Computed values

* Na₅C₃N₆ (space group Im3̄m, no. 229): r2SCAN modulus of rigidity (G) 23.7 GPa, Young's modulus 61.2 GPa, Poisson ratio 0.29, calculated density 2.12 g/cc, bulk modulus of elasticity 49.2 GPa, universal elastic anisotropy (AU) 0.48
* NiPt₂Ge (space group I4/mcm, no. 140): r2SCAN Ni spin moment magnitude (with SOC) 0.44 Bohr magnetons
* ordered Ba₀.₈Ca₀.₂Te (space group I4/mmm, no. 139): r2SCAN (remark: without LO-TO splitting) top zone-centre optical mode 165 1/cm
* antiferrodistortive TiSrO₃, missing Sr atom, defect formation energy minimized over growth conditions: r²SCAN with HSE06 band edges (remark: further charges may be stable; By its imaginary polar vibration the perfect crystal would distort at 0 K, and these numbers are for the undistorted form) formation energy with the Fermi level at midgap 1.20 eV
* (001) Ga₄In₄Mg surface (space group I4/mmm, no. 139), 4.7 Å slab: HSE06 (remark: doubtful) computed minimum direct band gap 0.448 eV
* NiZr₆Se₂ (space group P6̄2m, no. 189): r2SCAN modulus of rigidity (G) 67.9 GPa, Young's modulus 173 GPa, Poisson ratio 0.27, calculated density 7.25 g/cc, bulk modulus of elasticity 128 GPa, universal elastic anisotropy (AU) 0.05
* InCu₂Sc₃ (space group P4/mmm, no. 123): r2SCAN (remark: metallic, and in good metals electrons carry most of the heat) bulk-to-shear modulus ratio 2.09, compressional wave velocity 5.07 km/s, vt 2.74 km/s, average acoustic velocity 3.06 km/s, Debye temperature 342 K, κ_min 0.83 W/(m K)
* C₁₂H₁₉BO₃ (space group P1̄, no. 2): r²SCAN+rVV10 conduction-band density-of-states effective mass 5.1 m_0, conduction band effective density of states Nc at 300 K 2.9e+20 cm⁻³, energy separation to the next conduction band 0.00 eV, hole effective mass mh* 18 m_0, mdh* 8.2 m_0, valence band effective density of states Nv at 300 K 5.8e+20 cm⁻³
* RhV (space group Cmmm, no. 65), -0.8% uniaxial strain parallel to [001]: r2SCAN computed band gap 0.00 eV
* (101) Al₂TaSc surface (space group I4/mmm, no. 139): r2SCAN work function Φ 3.20 eV
* Mg₆Se₅S (space group C2/m, no. 12): r2SCAN computed band gap 2.58 eV
* CoCrAs (space group Pnma, no. 62): r²SCAN+SOC spin-only saturation magnetization μ₀M_s 0.29 T
* Ba₂C₂Te (space group C2/m, no. 12): HSE06 minimum optical phonon frequency ω_min at the Γ point (imaginary modes negative) 66.07 1/cm
* IrPt₂O₆ (space group C2/m, no. 12), at 600 kelvin: r²SCAN+rVV10 κL along a in a single 100 nm grain 23 W/(m K), intragranular κ_lat along the b axis (grain size 100 nm) 40 W/(m K), intragranular κ_lat along the c axis (grain size 100 nm) 18 W/(m K)
* CrO₃ (space group Ama2, no. 40), Cl substituting for O, 4b site (0.25, 0.28, 0.13), in equilibrium with the compound's decomposition products: r²SCAN+rVV10 with HSE06 band edges E_f(q = +1, EF = E_VBM) 0.08 eV, E_f(q = 0, EF = E_VBM) 1.80 eV
* AgFeY₂ (space group P4/mmm, no. 123): HSE06 magnetic moment per atom 0.38 μB/atom
* IrPt4 (space group R-3m): r2SCAN Bader volume averaged over Ir sites 14.6 Å3, Bader volume averaged over Pt sites 15.2 Å3
* Os₂ThP₂ (space group Pnma, no. 62): r2SCAN computed band gap 0.32 eV
* AuNdS₂ (space group R3̄m, no. 166): DD-RSH-CAM (remark: 4f levels left out) computed Eg^dir − Eg (DD-RSH-CAM) 0.65 eV
* WV₂Ta₃ (space group Cmmm, no. 65): r2SCAN Ta 5d electron count per atom (filled states) 4.1, centre of gravity of the occupied Ta 5d states with respect to the Fermi energy -2.02 eV, V 3d electron count per atom (filled states) 3.9, centre of gravity of the occupied V 3d states with respect to the Fermi energy -1.45 eV, W 5d electron count per atom (filled states) 5.1, centre of gravity of the occupied W 5d states with respect to the Fermi energy -2.11 eV
* antifluorite Na₂S: r2SCAN average electron effective mass 0.32 m_0
* CrAl₃S₆ (space group R3, no. 146): r2SCAN formation energy relative to the convex hull 38 meV per atom, cohesive energy (E_coh) 4.37 eV per atom, calculated density 3.06 g/cc
* SnCuPtNi (space group F4̄3m, no. 216): r2SCAN unscreened intraband plasma energy 7.01 eV, lowest bulk plasmon energy 13.29 eV, plasmonic quality factor −ε1/ε2 at 633 nm 0.15, solar absorptance at zero transmittance 37 %, T_vis of a 10 nm film 36 %, mean imaginary part of the interband dielectric function from 800 to 2500 nm 8.5
* Co2Pt (space group C2/m): r2SCAN E_f -0.08 eV per atom
* Pu₂TlO₆ (space group P312, no. 149): r²SCAN+U electric field gradient Vzz at Tl 7.38 ×10²¹ V/m², quadrupole asymmetry parameter for thallium 0.00, electric field gradient Vzz at O 5.70 ×10²¹ V/m², quadrupole asymmetry parameter for oxygen 0.70, modulus of the oxygen nuclear quadrupole coupling e²Qq/h 3.53 MHz, position of the highest-frequency peak in the oxygen NQR spectrum 0.981 MHz
* Ga₂BaGe₂ (space group P3̄m1, no. 164): EV93 electronic DOS in a window of about ±0.2 eV centered on the Fermi energy 0.174 states/eV per atom
* InPdMg₆ (space group P4/mmm, no. 123): r2SCAN Bader partial charge averaged over Mg sites 1.29 e, Bader partial charge averaged over Pd sites -4.81 e, Bader partial charge averaged over In sites -2.91 e
* PrScSb (space group I4/mmm): PBEsol cell parameter a 4.401 Å, lattice constant c 16.49 Å, calculated density 6.399 g/cc, ⟨dNN⟩ 3.086 Å
* SiBiSe₃ (space group P3̄1m, no. 162), at the lattice parameters of SiBiTe₃: r²SCAN+D3(BJ) minimum optical phonon frequency ω_min at the Γ point (imaginary modes negative) 22.94 1/cm
* Bi₅Ba₈Se (space group I4̄, no. 82), neutral He interstitial, 28-atom supercell, elemental reference states: TPSS (remark: doubtful: it includes the strain energy of another functional's geometry) energy of formation 0.57 eV
* shandite-type Sn₂Ni₃S₂ (space group R3̄m, no. 166): r2SCAN unscreened intraband plasma energy 3.35 eV, minimum unscreened plasma energy over polarizations 2.45 eV, lowest bulk plasmon energy 18.47 eV, plasmonic quality factor −ε1/ε2 at 633 nm 0.09, solar absorptance at zero transmittance 47 %, T_vis of a 10 nm film 34 %
* cubic perovskite ZnRbF₃: r2SCAN (remark: without LO-TO splitting) top zone-centre optical mode 375 1/cm